Simulation summary

According to r²SCAN, Cs2Sn5Xe3S10 (P-1) has a unit-cell volume (Z = 1) of 585.0 Å³.